First-principles data

Calculations on B2 WMo in No. 221 with SevenNet-l3i5 (machine-learned potential) yield a unit cell volume of 32.07 Å³, a number of formula units Z of 1 and a volume per atom of 16.04 Å³.
With HSE06+D3(BJ), we obtain for V4Te7Se in No. 156 a conventional cell volume of 275.8 Å³ and a number of formula units Z of 1.
Calculations on intermetallic LuRhAl in No. 62 with DFT (r2SCAN) yield a cell volume (12 atoms) of 217.8 Å³.
With r2SCAN+U+rVV10, we obtain for potassium sodium chromium chloride (K3NaCr2Cl9) in No. 164 a volume of the conventional unit cell of 366.8 Å³, a number of formula units Z of 1 and a volume per atom of 24.45 Å³.
Calculations on TiSiTa2C4 in No. 10 with HSEsol yield a cell volume of 79.77 Å³, a number of atoms in the cell of 8 and a volume per atom of 9.971 Å³.
With SevenNet-l3i5 (machine-learned potential), we obtain for ilmenite silver bismuthate a unit cell volume (hexagonal axes, Z = 6) of 461.5 Å³.
With DFT (r2SCAN), we obtain for yttrium iron antimonide (YFe4Sb12) in No. 204 a cell volume V (34 atoms) of 770.1 Å³.
With DFT (r2SCAN), we obtain for indium aluminum nitride (In5AlN6) in No. 65 a unit cell volume (24 atoms) of 288.2 Å³.
With DFT (r2SCAN), we obtain for pyrochlore lutetium digermanate in No. 227 a cell volume V (88 atoms) of 952.2 Å³.
With DFT (r2SCAN), we obtain for Mg2SiO4 in Fd-3m a unit cell volume of 524.2 Å³ and a number of atoms in the cell of 56.
With DFT (r2SCAN), we obtain for BaSiSe3 in No. 12 a unit cell volume of 583.7 Å³ and a number of formula units Z of 4.
With DFT (r2SCAN), we obtain for Ca3LaIn4 in P4/mmm a cell volume (Z = 1) of 231.6 Å³.
With DFT (PBEsol), we obtain for intermetallic SrMgAgZn in No. 160 a cell volume (hexagonal axes, Z = 3) of 301.1 Å³.
With DFT-LDA, we obtain for KTaO3 in Pnma a cell volume of 287.5 Å³, a number of formula units Z of 4 and a volume per atom of 14.37 Å³.
With PET-OMat-S (machine-learned potential), we obtain for intermetallic TaNbCo2Ag4 in No. 115 a unit-cell volume (8 atoms) of 125.6 Å³ and a volume per atom of 15.70 Å³.
Calculations on Pb3GeO6 in No. 148 with AM05 yield a volume of the unit cell (hexagonal axes, Z = 3) of 412.7 Å³.
With WC, we obtain for rock-salt cerium monosulfide a cell volume V (Z = 4) of 177.4 Å³ and a volume per atom of 22.18 Å³.
With DFT (r2SCAN), we obtain for intermetallic HfNb3 in No. 71 a volume of the unit cell of 151.5 Å³ and a number of atoms in the cell of 8.
Calculations on CaOBr in No. 12 with MACE-MPA-0+D3(BJ) (machine-learned potential) yield a unit cell volume (Z = 4) of 262.3 Å³.
With hybrid DFT (HSE06), we obtain for Ba2ZnTeO6 in No. 166 a unit-cell volume (hexagonal axes) of 845.4 Å³, a number of formula units Z of 6 and a volume per atom of 14.09 Å³.
With MACE-MPA-0 (machine-learned potential), we obtain for intermetallic BaAg5 in No. 191 a cell volume V of 148.2 Å³ and a number of atoms in the cell of 6.
Calculations on thallium iridium fluoride (TlIrF6) in No. 166 with DFT (r2SCAN) yield a volume of the conventional unit cell (hexagonal axes, Z = 3) of 388.6 Å³.
With HISS+SOC, we obtain for ZrAlC2 in P4/mmm a volume of the conventional unit cell (Z = 1) of 46.36 Å³.
With r2SCAN+rVV10, we obtain for Li2Hg3S4 in C2/m a cell volume (Z = 2) of 373.1 Å³.